First-principles data

Crystal; Symmetry; Theory; Volume-normalised absorption cross-section of a small spherical particle in water over 400–700 nm [μm²/μm³]; Volume-normalised absorption cross-section of a small spherical particle in water over 700–1350 nm [μm²/μm³]
AgAu; I4_1/amd; r2SCAN meta-GGA; 40; 0.97
Y4CuS3; Cmmm; r2SCAN meta-GGA; 30; 9.2
CsRbAu2Hg2; P-3m1; r2SCAN meta-GGA; 10; 20
Tl3BiPo; P2_1/m; r2SCAN+rVV10; 11; 2.9
Y3Mg3Ir2Al; P-62m; r2SCAN meta-GGA; 15; 5.3
Co2AlB2; P4/mbm; r2SCAN meta-GGA; 17; 6.7
BaCoSi2; Pmmn; r2SCAN meta-GGA; 20; 4.9
Sc2HfZn2; Cmcm; r2SCAN meta-GGA; 16; 5.4
Mg2Rh4InSn; P4/mmm; r2SCAN meta-GGA; 18; 5.7
Ti2PtAgAl2; P-6m2; r2SCAN meta-GGA; 18; 5.0
Y6PtAs2Te3; C2/m; r2SCAN+rVV10; 9.8; 14
LaCo3Zn2; P6/mmm; r2SCAN meta-GGA; 17; 5.7